Computed values

[DFT (r2SCAN)] cubic BaSr3Ga (space group Pm-3m): electric field gradient Vzz at Ba = 0.00 ×10²¹ V/m², electric field gradient Vzz at Sr = -10.7 ×10²¹ V/m², asymmetry parameter of the electric field gradient at Sr = 0.00, magnitude of the Sr quadrupole coupling constant = 78.8 MHz, highest zero-field quadrupole resonance frequency of the Sr nuclei = 13.1 MHz, electric field gradient Vzz at Ga = 0.00 ×10²¹ V/m²
[DFT (r2SCAN)] orthorhombic SrPtSn (space group Pnma): electric field gradient Vzz at Sr = 3.42 ×10²¹ V/m², asymmetry parameter of the electric field gradient at Sr = 0.29, magnitude of the Sr quadrupole coupling constant = 25.2 MHz, highest zero-field quadrupole resonance frequency of the Sr nuclei = 4.17 MHz, electric field gradient Vzz at Sn = 7.21 ×10²¹ V/m², asymmetry parameter of the electric field gradient at Sn = 0.87
[DFT (r2SCAN)] trigonal TlIr(SO4)2 (space group P-3): electric field gradient Vzz at Tl = 5.83 ×10²¹ V/m², asymmetry parameter of the electric field gradient at Tl = 0.00, electric field gradient Vzz at S = -3.35 ×10²¹ V/m², asymmetry parameter of the electric field gradient at S = 0.00, magnitude of the S quadrupole coupling constant = 5.61 MHz, highest zero-field quadrupole resonance frequency of the S nuclei = 2.81 MHz
[DFT (r2SCAN)] Ca3RhZn (space group Pmmn): electric field gradient Vzz at Rh = 4.77 ×10²¹ V/m², asymmetry parameter of the electric field gradient at Rh = 0.44, electric field gradient Vzz at Zn = -4.72 ×10²¹ V/m², asymmetry parameter of the electric field gradient at Zn = 0.29, magnitude of the Zn quadrupole coupling constant = 13.9 MHz, highest zero-field quadrupole resonance frequency of the Zn nuclei = 4.11 MHz
[DFT (r2SCAN)] trigonal Sc3Cu2Ga (space group P-3m1): electric field gradient Vzz at Ga = -0.49 ×10²¹ V/m², asymmetry parameter of the electric field gradient at Ga = 0.00, magnitude of the Ga quadrupole coupling constant = 2.03 MHz, highest zero-field quadrupole resonance frequency of the Ga nuclei = 1.02 MHz
[r2SCAN+rVV10] monoclinic C12H6CdF2N2O4 (space group C2/c): electric field gradient Vzz at F = 27.8 ×10²¹ V/m², asymmetry parameter of the electric field gradient at F = 0.18
[DFT (r2SCAN)] monoclinic SrZnAs2O7 (space group P21/c): electric field gradient Vzz at Sr = 3.10 ×10²¹ V/m², asymmetry parameter of the electric field gradient at Sr = 0.74, magnitude of the Sr quadrupole coupling constant = 22.9 MHz, highest zero-field quadrupole resonance frequency of the Sr nuclei = 3.63 MHz, electric field gradient Vzz at Zn = 5.67 ×10²¹ V/m², asymmetry parameter of the electric field gradient at Zn = 0.74
[DFT (r2SCAN)] orthorhombic CaMg3O4 (space group Pmmm): electric field gradient Vzz at Ca = 3.01 ×10²¹ V/m², asymmetry parameter of the electric field gradient at Ca = 0.71, magnitude of the Ca quadrupole coupling constant = 2.97 MHz, highest zero-field quadrupole resonance frequency of the Ca nuclei = 0.603 MHz
[DFT (r2SCAN)] orthorhombic BaIn6 (space group Cmcm): electric field gradient Vzz at Ba = -2.86 ×10²¹ V/m², asymmetry parameter of the electric field gradient at Ba = 0.51, magnitude of the Ba quadrupole coupling constant = 16.3 MHz, highest zero-field quadrupole resonance frequency of the Ba nuclei = 8.53 MHz
[DFT (r2SCAN)] monoclinic La8CoIrAu2 (space group P2/m): electric field gradient Vzz at Co = 13.9 ×10²¹ V/m², asymmetry parameter of the electric field gradient at Co = 0.08, magnitude of the Co quadrupole coupling constant = 141 MHz, highest zero-field quadrupole resonance frequency of the Co nuclei = 30.3 MHz
[r2SCAN+rVV10] rhombohedral SrCaPdZn (space group R3m): electric field gradient Vzz at Zn = 7.50 ×10²¹ V/m², asymmetry parameter of the electric field gradient at Zn = 0.00, magnitude of the Zn quadrupole coupling constant = 22.1 MHz, highest zero-field quadrupole resonance frequency of the Zn nuclei = 6.64 MHz
[DFT (r2SCAN)] monoclinic Hf4Ti2Ga3C3 (space group C2/c): electric field gradient Vzz at Ti = 1.68 ×10²¹ V/m², asymmetry parameter of the electric field gradient at Ti = 0.12, magnitude of the Ti quadrupole coupling constant = 10.0 MHz, highest zero-field quadrupole resonance frequency of the Ti nuclei = 2.14 MHz